CdDy₂Ge₂ (P4/mbm) by r²SCAN → field gradient Vzz (Cd) -3.76 ×10²¹ V/m², field gradient's asymmetry (Cd) 0.00, field gradient Vzz (Ge) -11.4 ×10²¹ V/m², field gradient's asymmetry (Ge) 0.38, quadrupole coupling size (Ge) 54.2 MHz, highest NQR line (Ge) 8.93 MHz
L12 Co₃Nb by r²SCAN → field gradient Vzz (Nb) 0.00 ×10²¹ V/m², field gradient Vzz (Co) -1.96 ×10²¹ V/m², field gradient's asymmetry (Co) 0.00, quadrupole coupling size (Co) 20.0 MHz, highest NQR line (Co) 4.28 MHz
CuGdRaS₃ (Cmcm) by r²SCAN → field gradient Vzz (Cu) -1.52 ×10²¹ V/m², field gradient's asymmetry (Cu) 0.26, quadrupole coupling size (Cu) 8.10 MHz, highest NQR line (Cu) 4.09 MHz
ScTe5 (Cm) by r2SCAN+rVV10 → field gradient Vzz (Sc) 1.03 ×10²¹ V/m², field gradient's asymmetry (Sc) 0.97, quadrupole coupling size (Sc) 5.48 MHz, highest NQR line (Sc) 1.06 MHz